First-principles data

With r2SCAN+rVV10, we obtain for Fr2NbBr4Cl2 in I4/mmm an average electron effective mass of 2.90 m0.
With r2SCAN+U, we obtain for MgNiSiO<sub>4</sub> in No. 62 a net magnetic moment μ of 0.00 Bohr magnetons per atom.
With r²SCAN, we obtain for LaRhGeSi in No. 11 a CIELAB lightness L* of 73, a CIE a* of -1, a CIELAB yellow-blue coordinate b* of 1 and a C*<sub>ab</sub> of 1.
With LDA, we obtain for AgSb<sub>2</sub>F<sub>12</sub> (silver(II) hexafluoroantimonate) in No. 2 (remark: doubtful: it includes the strain energy of another functional's geometry) an E<sub>form</sub> of -2.20 eV atom⁻¹.
Calculations on Li<sub>3</sub>Sc(BO<sub>3</sub>)<sub>2</sub> in No. 14 with r²SCAN yield an average Bader charge of Li of 0.90 e, an average Bader charge of Sc of 2.16 e, an average Bader charge of B of 2.41 e and an average Bader charge of O of -1.61 e.
With r²SCAN, we obtain for the (123) face of Sr-In compound Sr<sub>3</sub>In<sub>11</sub> in No. 71 (outermost layer In, subsurface In and 2 In) an outward displacement of the outermost In atoms relative to the slab centre of 0.03 Å.
With r2SCAN+rVV10, we obtain for Hf3ZrN4 in Cmmm an E<sub>form</sub> of -2.08 eV atom⁻¹.
With r²SCAN, we obtain for PtTiO4 in I41md (at 300 K) a lattice thermal conductivity (k<sub>L</sub>) of 14 W/(m K), a lattice contribution to thermal conductivity in the isotopically pure limit of 14 W/(m K), a κ<sub>ph</sub> with boundary scattering for 100 nm grains of 8.6 W/(m K), a lattice thermal diffusivity (D<sub>lat</sub>) of 5.1 mm²/s, a ρc_v of 2.81 MJ/(m³ K) and a heat-capacity-weighted anharmonic linewidth (% of frequency) of 1.5.